DFT results

compound	space group	system	method	remark	result
Sc2MnSe2S2	#8	-	DFT-r2SCAN	-	VB1–VB2 splitting in the spin channel of the VBM 0.05 eV
CuDyGe	#186	n-type carriers	r2SCAN + spin-orbit coupling	The undoped crystal's own electrons and holes change the coefficient by 10 μV/K or more up to 10²¹ per cm³ at 300 K, up to 10²¹ at 600 K and up to 10²¹ at 900 K, and the second set's often at heavier doping and lower temperature too. Those values hang on the overlap, and on giving electrons and holes the same relaxation time. r2SCAN can close a real gap. In the DFT code and without spin-orbit coupling, HSE06 gives these bands no gap	thermopower S with 1e+18 carriers/cm³ at 600 K -27 uV/K; thermopower S with 1e+19 carriers/cm³ at 600 K -27 uV/K; thermopower S with 1e+20 carriers/cm³ at 600 K -28 uV/K; thermopower S with 1e+21 carriers/cm³ at 600 K -31 uV/K
BaCsPS4	#62	hole transport	HSE06 + spin-orbit coupling	-	thermopower S with 1e+18 carriers/cm³ at 900 K 715 uV/K; thermopower S with 1e+19 carriers/cm³ at 900 K 516 uV/K; thermopower S with 1e+20 carriers/cm³ at 900 K 318 uV/K; thermopower S with 1e+21 carriers/cm³ at 900 K 126 uV/K
InAl5P3Sb3	P3m1	-	MACE-MPA-0 (machine-learned potential)	-	elastic modulus C44 23.64 GPa; ν_H 0.323; calculated Vickers hardness (empirical relation) 3.897 GPa; polycrystalline P-wave velocity 5.074 km s⁻¹; transverse wave speed c_T in a polycrystalline solid 2.596 km s⁻¹; θ_D from the mean sound velocity 293.9 K
NaLa2Lu3	P-3m1	-	DFT-PBEsol	-	net spin moment 0.00 μ_B/atom
InZnRh2	#225	-	DFT-r2SCAN	-	real part of the dielectric constant at a wavelength of 633 nm 1.2; ε_2 at 633 nm 20
amorphous Si38Hf34Al28 oxide	-	-	DFT-r2SCAN	a learned potential made the glass	static k value 8.924
In4GeSb2Te	#82	-	DFT-r2SCAN	-	shear modulus 22 GPa; modulus of elasticity in tension 56 GPa